crystal  symmetry  functional  result
gadolinium tungstate  C2/c  DFT (r2SCAN)  magnetisation 0.69 T
Cs3Ta2Ni3S8  C2  r2SCAN+rVV10  magnetisation 0.083 T
RbBaCrO4  Pnma  r2SCAN+U  magnetisation 0.096 T
Yb8Cl17  C2/c  DFT (r2SCAN)  magnetisation 0.019 T; spin polarisation at Fermi level -100 %
NaLiCr2N4  I-4  DFT (r2SCAN)  magnetisation 0.24 T; spin polarisation at Fermi level 100 %
Sc6NiSb2  P-62m  DFT (r2SCAN)  magnetisation 0.25 T; spin polarisation at Fermi level 32 %
Ag2PuS3  Immm  DFT (r2SCAN)  magnetisation 0.38 T; spin polarisation at Fermi level 61 %
V2CrNi  P4/mmm  DFT (r2SCAN)  magnetisation 0.38 T; spin polarisation at Fermi level 30 %
NaV3O7  C2  r2SCAN+U  magnetisation 0.17 T
CoIrPd  I4mm  DFT (r2SCAN)  magnetisation 0.94 T; spin polarisation at Fermi level -27 %
EuYbInS4  Pnma  r2SCAN+rVV10  magnetisation 0.38 T; spin polarisation at Fermi level 100 %
AcPaMo2O8  I-4  r2SCAN+U  magnetisation 0.29 T